When Lu₃SnC [Pm-3m] is calculated with PET-OMat-S (machine-learned potential), the unit cell volume (Z = 1) is 107.4 Å³.
We ran rVV10 on Hf₄MoS₈Te₂ [P3m1] and found that its volume of the unit cell is 351.1 Å³ and its number of atoms in the cell is 15.
When NaSc(SeO₃)₂ [Pnma] is calculated with r2SCAN, the unit cell volume is 573.2 Å³, the number of formula units Z is 4 and the volume per atom is 14.33 Å³.
We ran r2SCAN+SOC on BaPdLi₂ [R-3m] and found that its unit cell volume (hexagonal axes) is 304.8 Å³ and its number of atoms in the cell is 12.